Calculations on TlBiO2 [Pm] with r2SCAN yield a total spin moment of 0.00 μB/formula unit.
Calculations on Fe₆IrAl [R3̄m] with HSE06 (remark: another spin order may be lower) yield a total spin moment per formula unit of 18.18 μB.
With r2SCAN, we obtain for CaAs2O6 [C2/c] a magnetic moment of 0.00 μB/formula unit.
With r²SCAN+rVV10, we obtain for Cu3Au-type PtCu₃ a magnetic moment of 0.00 μB per formula unit.
With r2SCAN, we obtain for TaMn₂In [P4/mmm] (remark: another spin order may be lower) a magnetic moment per formula unit of 5.40 μB.
Calculations on ScVN₂ [P6₃/mmc] with r2SCAN yield a magnetic moment of 0.00 μB per formula unit.
With r2SCAN, we obtain for GdPtSb [P6₃mc] a net moment of 7.0 μB/formula unit.
With r2SCAN, we obtain for Ce3Ru2In3 [C2/m] a net moment of 1.21 μB/formula unit.
Calculations on LiYVO4 [P-421m] with r²SCAN+U yield a magnetic moment of 0.00 μB per formula unit.
With r2SCAN, we obtain for KBiTi₂O₆ [R3] a magnetic moment of 0.00 μB/formula unit.
With PBEsol, we obtain for Pb₂CoWO₆ [C2/m] (remark: other calculations of this phase find no net moment) a net magnetic moment of 3.0 μB/formula unit.
With PBEsol+SOC, we obtain for MnGaSbS [R3m] (remark: not the ground state) a net magnetic moment of 4.97 μB per formula unit.
Calculations on ZrNi4As2 [P42/mnm] with r2SCAN yield a total spin moment of 0.57 μB per formula unit.
Calculations on NaCu2O2 [Pnma] with r²SCAN+U yield a total spin moment per formula unit of 0.00 μB.
Calculations on Mn₂Fe₃Ge [P6₃/mmc] with PBEsol yield a total magnetic moment of 10.49 μB/formula unit.
With PBE+U, we obtain for LiTlCrF₆ [P3̄] a magnetic moment of 0.00 μB per formula unit.